Computed values

r2SCAN+rVV10 gives non-crystalline (ZnO)0.883(Al2O3)0.117 (remark: a learned potential made the glass) a vibrational entropy at 300 K of 2.56 k_B per atom and a zero-point energy of 65.6 meV atom⁻¹.

r2SCAN+rVV10 predicts that non-crystalline Ge34Te26Se30S10 (at.%) (remark: a learned potential made the glass) has a vibrational entropy at 300 K of 4.94 k_B per atom and a zero-point energy of 27.1 meV atom⁻¹.

r2SCAN+rVV10 predicts that non-crystalline In12Si20Te68 (at.%) (remark: a learned potential made the glass) has a vibrational entropy at 300 K of 5.34 k_B per atom and a zero-point energy of 25.7 meV atom⁻¹.

r2SCAN+rVV10 predicts that non-crystalline (HfO2)0.667(Al2O3)0.247(Ta2O5)0.087 (remark: a learned potential made the glass) has a vibrational entropy at 300 K of 2.16 k_B per atom and a zero-point energy of 75.7 meV atom⁻¹.

r2SCAN+rVV10 gives non-crystalline (HfO2)0.788(Al2O3)0.212 (remark: a learned potential made the glass) a vibrational entropy at 300 K of 2.18 k_B per atom and a zero-point energy of 74.7 meV atom⁻¹.

r2SCAN+rVV10 gives non-crystalline SiO0.55N0.97 (remark: a learned potential made the glass) a vibrational entropy at 300 K of 1.29 k_B per atom and a zero-point energy of 110 meV atom⁻¹.

r2SCAN+rVV10 predicts that non-crystalline Si0.75B0.25O0.8N0.71 (remark: a learned potential made the glass) has a vibrational entropy at 300 K of 1.36 k_B per atom and a zero-point energy of 115 meV atom⁻¹.

r2SCAN meta-GGA predicts that a-Fe64W8B28 (at.%) (remark: a learned potential made the glass) has a vibrational entropy at 300 K of 2.84 k_B per atom and a zero-point energy of 53.8 meV atom⁻¹.

r2SCAN+rVV10 gives non-crystalline Si13Sb20Te35Se32 (at.%) (remark: a learned potential made the glass) a vibrational entropy at 300 K of 5.30 k_B per atom and a zero-point energy of 25.8 meV atom⁻¹.

r2SCAN+rVV10 predicts that non-crystalline Ge6Te20Se74 (at.%) (remark: a learned potential made the glass) has a vibrational entropy at 300 K of 5.46 k_B per atom and a zero-point energy of 23.0 meV atom⁻¹.

r2SCAN+rVV10 predicts that non-crystalline Ge31Sb33Se36 (at.%) (remark: a learned potential made the glass) has a vibrational entropy at 300 K of 5.09 k_B per atom and a zero-point energy of 24.1 meV atom⁻¹.

r2SCAN+rVV10 gives amorphous La39Hf33Zr28 oxide (remark: a learned potential made the glass) a vibrational entropy at 300 K of 2.66 k_B per atom and a zero-point energy of 60.7 meV atom⁻¹.

r2SCAN+rVV10 predicts that non-crystalline H35C27B20N18 (mass density 2.820 g cm⁻³) (remark: a learned potential made the glass; the glass is under strong stress) has a vibrational entropy at 300 K of 0.439 k_B per atom and a zero-point energy of 225 meV atom⁻¹.

r2SCAN+rVV10 gives non-crystalline (ZnO)0.586(HfO2)0.251(ZrO2)0.115(In2O3)0.047 (remark: a learned potential made the glass) a vibrational entropy at 300 K of 2.71 k_B per atom and a zero-point energy of 61.2 meV atom⁻¹.

r2SCAN+rVV10 gives non-crystalline Ge12Si21Te38Se29 (at.%) (remark: a learned potential made the glass) a vibrational entropy at 300 K of 4.85 k_B per atom and a zero-point energy of 31.0 meV atom⁻¹.

r2SCAN meta-GGA predicts that a-Mo64Nb36 (at.%) (remark: a learned potential made the glass) has a vibrational entropy at 300 K of 4.10 k_B per atom and a zero-point energy of 30.1 meV atom⁻¹.